Simulation summary

## Zn3Pb3Se5Te [P3m1], on the lattice of Zn3Hg3Se5Te
PBEsol results
remark: without LO-TO splitting
highest phonon wavenumber at q = 0 (without LO–TO splitting): 228 cm^-1

## tetragonal Sr5TeSe4 [I4/mmm], pressurized to 1 GPa
PET-MAD-S 1.6 (machine-learned potential) results
remark: without LO-TO splitting
highest phonon wavenumber at q = 0 (without LO–TO splitting): 190 cm^-1

## Th3Se3H3IBr2 [Cm]
SevenNet-0+D3(BJ) (machine-learned potential) results
remark: without LO-TO splitting
highest phonon wavenumber at q = 0 (without LO–TO splitting): 1096 cm^-1

## trigonal YScAlN3 [P3m1], -1.6% strain applied along the [1-100] axis
PBEsol results
remark: without LO-TO splitting
highest phonon wavenumber at q = 0 (without LO–TO splitting): 667 cm^-1